Simulation summary

According to PBEsol+DMFT, Co$_6$HfNbSc$_4$ (I4/mmm) has an electronic heat capacity coefficient γ of 53.84 mJ/(mol K²). At the r2SCAN meta-GGA level, CuEuO$_6$Te (P$\bar{3}$1c) shows a vibrational entropy (50 K) of 11.7 J/(mol K), a vibrational entropy (100 K) of 43.2 J/(mol K), a vibrational entropy (200 K) of 111.6 J/(mol K), a vibrational entropy (298 K) of 171.9 J/(mol K), a vibrational entropy (600 K) of 306.0 J/(mol K) and a vibrational entropy (1000 K) of 414.9 J/(mol K). According to r2SCAN+rVV10, quasi-harmonic to first order, at constant pressure, with the electrons' part, if any, As$_4$Cd$_2$SiSn (I$\bar{4}$) has a heat capacity at constant pressure at 300 K by r2SCAN of 186.4 J/(mol K). At the r2SCAN meta-GGA level, CNb$_2$S MAX phase shows a vibrational entropy (50 K) of 5.6 J/(mol K), a vibrational entropy (100 K) of 24.4 J/(mol K), a vibrational entropy (200 K) of 62.8 J/(mol K), a vibrational entropy (298 K) of 93.2 J/(mol K), a vibrational entropy (600 K) of 155.6 J/(mol K) and a vibrational entropy (1000 K) of 204.8 J/(mol K).